W2Al in P-3m1 was studied in SevenNet-l3i5 (machine-learned potential), where its volume equals 16 Å³ per atom.

Within r2SCAN, Na2Ag2CdCl6 in C2/m is found to have a volume of 23 Å³ per atom.